Calculated properties

According to r²SCAN, LaMg6Zn6 in Immm has a Drude plasma energy ħΩ_p of 4.76 eV, an rms electron group velocity at E_F of 7.97 ×10⁵ m/s, a bulk resistivity × electron mean free path of 18.7 ×10⁻¹⁶ Ω m², a lowest plasma frequency ω_p of 3.74 eV, a max. plasma freq. of 5.95 eV and a resistivity–mean free path product along the best axis of 12.7 ×10⁻¹⁶ Ω m².